When cubic GaMgPdY (No. 216) is calculated with DFT (PBEsol) (remark: doubtful: two programs disagree under PBEsol), the resistivity at 300 K is 31.5 μΩ cm.